Calculated properties

PBEsol run on orthorhombic MnFe3B4 (space group Pmm2, no. 25) finished: current-weighted average electron MFP ⟨ℓ⟩ at 300 K = 5.5 nm, net majority-spin polarisation of the electric current = 42 %
PBEsol run on tetragonal EuZn2Ge2 (space group P4/nmm, no. 129) finished: current-weighted average electron MFP ⟨ℓ⟩ at 300 K = 11 nm, abs((j_↑ − j_↓)/(j_↑ + j_↓)) = 0.0 %